PBEsol predicts that SiCoGe (Pnma) (under uniaxial strain of +2% in the [010] direction) has a density of states within about 0.4 eV of the Fermi energy of 0.603 states/eV per atom, a strain energy of 2.885 meV atom⁻¹ and a tension-positive uniaxial stress of 3.356 GPa.
OFR2 gives Ca4Ni4Si3Ge (R3) a density of states within about 0.4 eV of the Fermi energy of 0.382 states/eV per atom.
rSCAN gives CoPt$_{2}$Pd$_{5}$ (I4/mmm) (NM calculation) a density of states within about 0.4 eV of the Fermi energy of 1.796 states/eV per atom.
HSE06 gives In$_{4}$Sn$_{3}$Pb (C222) a density of states within about 0.4 eV of the Fermi energy of 0.443 states/eV per atom and a ΔE$_{mix}$ vs. I41/amd InSn and I41/amd InPb of 1.530 meV atom⁻¹.
PBEsol gives AuCu3-type YTl$_{3}$ a density of states within about 0.4 eV of the Fermi energy of 0.514 states/eV per atom and a highest Γ-point phonon frequency of the simulation cell of 137.2 1/cm.
r2SCAN+D3(BJ)+SOC predicts that a neutral In-site vacancy in Ag$_{9}$ZnIn$_{2}$ (P4/mmm) (24-site supercell) has a density of states within about 0.4 eV of the Fermi energy of 0.278 states/eV per atom.
MS0 predicts that HfTiZnN (P2/c) (superlattice period 2 + 2) has a density of states within about 0.4 eV of the Fermi energy of 0.449 states/eV per atom.
PBEsol predicts that Co$_{4}$PdPt$_{3}$ (Cm) has a density of states within about 0.4 eV of the Fermi energy of 1.033 states/eV per atom, a spin polarization near the Fermi level of -64.33 % and a largest local spin magnetic moment μ$_{spin}$ of 1.908 μ_B.
LDA gives a neutral Zr-site vacancy (site 1 of 2) in Zr$_{3}$N$_{2}$ (Immm) (35-site supercell) a density of states within about 0.4 eV of the Fermi energy of 0.474 states/eV per atom.
r2SCAN+rVV10 predicts that a neutral Ti-site vacancy (site 1 of 3) in Ti$_{4}$VO$_{8}$ (C2/m) (26-site supercell) has a density of states within about 0.4 eV of the Fermi energy of 0.224 states/eV per atom, a spin polarization near the Fermi level of 26.98 % and a largest local spin magnetic moment μ$_{spin}$ of 1.421 μ_B.
PBEsol predicts that CeY3Rh4P4 (C2) (+2% biaxial strain in the (001) plane) (remark: doubtful: the average over energy may be far from the value at the Fermi level itself, and can even change the other way) has a density of states within about 0.4 eV of the Fermi energy of 0.951 states/eV per atom.
PBEsol predicts that ordered Ge$_{0.5}$Si$_{5.5}$C (R3m) (under uniaxial strain of -0.8% in the [0001] direction) has a density of states within about 0.4 eV of the Fermi energy of 0.124 states/eV per atom, a strain energy of 0.759 meV atom⁻¹ and a tension-positive uniaxial stress of -1.751 GPa.
SCAN+rVV10 gives cubic triniobium tin a density of states within about 0.4 eV of the Fermi energy of 1.087 states/eV per atom.
r2SCAN predicts that YZn$_{2}$Ga$_{2}$ (P4/nmm) has a density of states within about 0.4 eV of the Fermi energy of 0.236 states/eV per atom.
LDA predicts that Nb$_{3}$S (Pm$\bar{3}$n) has a density of states within about 0.4 eV of the Fermi energy of 0.572 states/eV per atom.
HSE06 gives La8Rh5Co (I-4) a density of states within about 0.4 eV of the Fermi energy of 0.454 states/eV per atom.